{"compound": "As1 Mn1", "space_group": "P63/mmc, #194", "method": "r2SCAN", "unit cell volume [Å³]": 214.1, "number of atoms in the cell": 12}
{"compound": "Ba1 Ca3 Ge8", "space_group": "R32, #155", "method": "r2SCAN", "unit-cell volume (hexagonal axes) [Å³]": 889.7, "number of formula units Z": 3}
{"compound": "Sr2BO3Br", "space_group": "P321", "method": "PBEsol", "cell volume V (Z = 1) [Å³]": 154.0}
{"compound": "Ge2SnSiO8", "space_group": "Immm", "method": "rigid-ion Morse (force field)", "unit cell volume [Å³]": 235.4, "number of formula units Z": 2}
{"compound": "As6 Sn5", "space_group": "P-3m1, #164", "method": "r2SCAN", "unit cell volume [Å³]": 292.1, "number of formula units Z": 1, "volume per atom [Å³]": 26.55}
{"compound": "Nb1 Ni1", "space_group": "Pmma, #51", "method": "PBEsol", "cell volume V [Å³]": 55.24, "number of formula units Z": 2}
{"compound": "B1 Ru3 Zr1", "space_group": "Pm-3m, #221", "method": "HISS+SOC", "unit cell volume (5 atoms) [Å³]": 67.35}
{"compound": "Bi2 Li2 O2 S1 Se1", "space_group": "P4mm, #99", "method": "LDA", "volume of the unit cell (8 atoms) [Å³]": 130.0, "volume per atom [Å³]": 16.25}
{"compound": "Al7 Cu2 Ni1 Ru4", "space_group": "C2/m, #12", "method": "PET-OMat-S (machine-learned potential)", "conventional cell volume (28 atoms) [Å³]": 369.8}
{"compound": "Fe6 Hf1 Sn3 Ti2", "space_group": "Immm, #71", "method": "HISS", "volume of the conventional unit cell [Å³]": 324.5, "number of atoms in the cell": 24, "volume per atom [Å³]": 13.52}
{"compound": "Ge1 Mg1 S2", "space_group": "P4/mmm, #123", "method": "M06-SX", "volume of the conventional unit cell (Z = 1) [Å³]": 74.79}
{"compound": "Be2 Ca1 Pt2", "space_group": "I4/mmm, #139", "method": "LDA", "unit cell volume [Å³]": 147.1, "number of formula units Z": 2}